Within r2SCAN, ZnCuRbF6 (#74) is found to have a hole mass (along a) of 1.1 m_e, a hole mass (along c) of 3.9 m_e and a hole mass (along b) of 7.8 m_e.
SnCs2S4 (#12) was studied in r2SCAN+rVV10, where its hole mass (along b) equals 0.42 m_e, its hole mass (along a) equals 3.5 m_e and its hole mass (normal to the ab plane) equals 37 m_e.
Sn3S2I2 (#12) was studied in r2SCAN+rVV10, where its hole mass (at 22° from the normal to the ab plane) equals 0.24 m_e, its hole mass (at 4° from [10−1]) equals 0.42 m_e and its hole mass (along b) equals 0.51 m_e.
Within r2SCAN+rVV10, CaY2Te4 (P2/m) is found to have a hole mass (at 6° from a) of 0.42 m_e, a hole mass (along b) of 0.50 m_e and a hole mass (at 6° from the normal to the ab plane) of 0.91 m_e.